crystal, space group, functional, remark, result
PbLiNaGeS4, I-4, mBEEF, -, unit-cell volume 356.4 Å³; number of atoms in the cell 16
Ta3Re, Fm-3m, DFT (r2SCAN), -, unit-cell volume (16 atoms) 270.4 Å³
Al2CTe, I-42d, r2SCAN+rVV10, -, unit-cell volume (Z = 4) 296.8 Å³
ordered Zr0.5Ti0.5C, P-3m1, vdW-DF-cx, -, unit-cell volume (12 atoms) 137.5 Å³; volume per atom 11.46 Å³
AuMo2C, R3m, DFT (PBEsol), -, unit-cell volume (hexagonal axes) 162.4 Å³; number of atoms in the cell 12
C10H7Sb3, P-1, r2SCAN+rVV10, -, unit-cell volume (Z = 2) 599.1 Å³; volume per atom 14.98 Å³
AlB3Sb4, R3m, PET-OMat-S (machine-learned potential), -, "unit-cell volume (hexagonal axes, Z = 3) 501.7 Å³"
GaInAl2O6, P-6m2, PET-OMat-S (machine-learned potential), -, unit-cell volume 112.3 Å³; number of formula units Z 1
Zn4Al, C2/m, DFT (PBEsol), -, unit-cell volume (Z = 2) 146.0 Å³
Mg2Sc3, R-3m, DFT (r2SCAN), -, unit-cell volume (hexagonal axes) 364.8 Å³; number of formula units Z 3
BaYO3, Imma, SevenNet-l3i5 (machine-learned potential), -, unit-cell volume (Z = 4) 347.6 Å³
NaCsBr2, P4/nmm, r2SCAN+rVV10, -, unit-cell volume 295.9 Å³; number of formula units Z 2
Cu2Sc3Mg, P4/mmm, DFT (r2SCAN), -, unit-cell volume 115.3 Å³; number of atoms in the cell 6
Sn4Cd3ZnAs6Sb2, P1, DFT (r2SCAN), -, unit-cell volume 466.7 Å³; number of formula units Z 1; volume per atom 29.17 Å³
AlPtIrMg, F-43m, DFT (PBEsol), -, unit-cell volume (16 atoms) 226.4 Å³
nickel monoboride (NiB), Cmcm, LAK, -, unit-cell volume (Z = 4) 65.44 Å³; volume per atom 8.180 Å³
GeSb2Te4, R3m, rev-vdW-DF2, -, unit-cell volume (hexagonal axes) 654.8 Å³; number of atoms in the cell 21
W3Ni2K8O16, C2, r2SCAN+U, -, unit-cell volume 1128 Å³; number of atoms in the cell 58
trimanganese silicide (Mn3Si), Fm-3m, hybrid DFT (HSE06), doubtful, unit-cell volume (Z = 4) 173.0 Å³; volume per atom 10.81 Å³
Mo4Co2Ta3, P-3m1, EAM (force field), -, unit-cell volume (Z = 1) 139.7 Å³; volume per atom 15.53 Å³
CsKAu4P2, I-4m2, r2SCAN+rVV10, -, unit-cell volume 497.8 Å³; number of atoms in the cell 16; volume per atom 31.11 Å³
W11Ru, Immm, PET-OMAD-S (machine-learned potential), -, unit-cell volume 373.1 Å³; number of atoms in the cell 24
WCr3Ta4N8, P-6m2, PET-OMat-S (machine-learned potential), -, unit-cell volume (Z = 1) 159.8 Å³; volume per atom 9.990 Å³
AgNpO4, P21/c, DFT (r2SCAN), -, unit-cell volume 179.3 Å³; number of formula units Z 2